1. MgCu₂SiTe₃S [Cm], substitutional Li impurity at the Mg site (Li_Mg), growth conditions giving the lowest defect formation energy: r2SCAN+rVV10 with HSE06 band edges defect formation energy with EF halfway between the VBM and CBM -0.43 eV
2. PdCu₂Cr [P4/mmm]: vdW-DF-cx magnetic moment per atom 1.0 Bohr magnetons per atom
3. In3AsS3 [Cm]: AM05 E_f -0.4 eV/atom
4. C6H6NO8PrS [P-1], at 300 K: r2SCAN+rVV10 cubic anharmonicity of the forces at classical thermal amplitudes as a percentage of the harmonic term 13, percent 4-phonon contribution to τ⁻¹ of heat-carrying phonons 17, off-diagonal contribution to lattice thermal conductivity in percent 20